Simulation summary

Experiment gives LaTe (cubic, Fm-3m) a density of 6.68 g/cm³ (theoretical density). At the r2SCAN meta-GGA level, LaTe (P63/mmc) shows a D_calc of 6.31 g/cm³, a cohesive energy Ec of 4.86 eV per atom and a N(EF) of 0.626 per eV per atom.
At the r2SCAN meta-GGA level, Mg7Sn2Te3 (R3m) shows a D_calc of 3.62 g/cm³, an E_compound − E_competing phases of 47 meV atom⁻¹ and a cohesive energy Ec of 2.72 eV per atom.